Calculated properties

According to GGA-PBEsol, the ZrTi2Sb (131) surface (#63) has a work function of 4.2 eV.
According to r²SCAN+rVV10, C18H32Cl2CoN12O4 (#2) has an elastic constant (C24) of -1.3 GPa, an elastic constant (C25) of -2.7 GPa, an elastic constant (C26) of -1.3 GPa, an elastic constant (C34) of -1.7 GPa, an elastic constant (C35) of 1.1 GPa and an elastic constant (C36) of -1.3 GPa.